monoclinic Pb2K2TeS2 in #12 by r²SCAN+SOC -> spin splitting of the valence band 0.00 meV, VB spin-splitting coefficient α 0.00 eV Å, spin splitting of the conduction band 0.00 meV, conduction-band spin-splitting coefficient α 0.00 eV Å
Ba2CaV2O8 in R-3m by r²SCAN+SOC -> spin splitting of the valence band 0.00 meV, VB spin-splitting coefficient α 0.00 eV Å, spin splitting of the conduction band 0.00 meV, conduction-band spin-splitting coefficient α 0.00 eV Å
C24H24N2O2 in P-1 by r²SCAN+SOC -> spin splitting of the valence band 0.00 meV, VB spin-splitting coefficient α 0.00 eV Å, spin splitting of the conduction band 0.00 meV, conduction-band spin-splitting coefficient α 0.00 eV Å
Ca2(O2)Br2 in C2/m by r²SCAN+SOC -> spin splitting of the valence band 0.00 meV, VB spin-splitting coefficient α 0.00 eV Å, spin splitting of the conduction band 0.00 meV, conduction-band spin-splitting coefficient α 0.00 eV Å
orthorhombic Ti3Bi2La2O12 in #42 by r²SCAN+SOC -> spin splitting of the valence band 6 meV, VB spin-splitting coefficient α 0.06 eV Å, spin splitting of the conduction band 0.00 meV
monoclinic BaNbO16I5 in #9 by r²SCAN+SOC -> spin splitting of the valence band 0.00 meV, spin splitting of the conduction band 32 meV
Rb3GeF7 in P4/mbm by r²SCAN+SOC -> spin splitting of the valence band 0.00 meV, VB spin-splitting coefficient α 0.00 eV Å, spin splitting of the conduction band 0.00 meV, conduction-band spin-splitting coefficient α 0.00 eV Å
Pb2YSbO6 in Fm-3m by r²SCAN+SOC -> spin splitting of the valence band 0.00 meV, VB spin-splitting coefficient α 0.00 eV Å, spin splitting of the conduction band 0.00 meV, conduction-band spin-splitting coefficient α 0.00 eV Å
trigonal RhCdRbCl6 in #149 by r²SCAN+SOC -> spin splitting of the valence band 0.00 meV, spin splitting of the conduction band 2 meV
orthorhombic TiO(SO4) (titanium oxysulfate) in #62 by r²SCAN+SOC -> spin splitting of the valence band 0.00 meV, VB spin-splitting coefficient α 0.00 eV Å, spin splitting of the conduction band 0.00 meV, conduction-band spin-splitting coefficient α 0.00 eV Å
monoclinic K3SiH7 in #12 by r²SCAN+SOC -> spin splitting of the valence band 0.00 meV, VB spin-splitting coefficient α 0.00 eV Å, spin splitting of the conduction band 0.00 meV, conduction-band spin-splitting coefficient α 0.00 eV Å
monoclinic AcSr2TlS4 in #10 by r²SCAN+SOC -> spin splitting of the valence band 0.00 meV, VB spin-splitting coefficient α 0.00 eV Å, spin splitting of the conduction band 0.00 meV, conduction-band spin-splitting coefficient α 0.00 eV Å
monoclinic Tl3KRb2F6 in #12 by r²SCAN+SOC -> spin splitting of the valence band 0.00 meV, VB spin-splitting coefficient α 0.00 eV Å, spin splitting of the conduction band 0.00 meV, conduction-band spin-splitting coefficient α 0.00 eV Å
cubic CsBC3BrF9 in #198 by r²SCAN+SOC -> spin splitting of the valence band 0.00 meV, spin splitting of the conduction band 0.00 meV
triclinic SnC5ONH4SCl in #2 by r²SCAN+SOC -> spin splitting of the valence band 0.00 meV, VB spin-splitting coefficient α 0.00 eV Å, spin splitting of the conduction band 0.00 meV, conduction-band spin-splitting coefficient α 0.00 eV Å
orthorhombic H5BNCl in #36 by r²SCAN+SOC -> spin splitting of the valence band 0.00 meV, spin splitting of the conduction band 0.00 meV